crystal  space group  case  method  remark  μn (photodiode) [cm²/(V s)]  photodiode hole mobility μh [cm²/(V s)]
AgCuCdSnS4  I-4  wavelength: 850, thickness: 800, diameter: 10, bias: 2.8, gap: G0W0, bands: hse06  AMSET (on HSE06's bands)  -  523.8  40.4
RhSbSe  P2_13  wavelength: 980, thickness: 1000, diameter: 20, bias: 1, gap: HSE06, bands: hse06, shift: -0.5  AMSET (on HSE06's bands)  with an input set by hand  56.7  426.5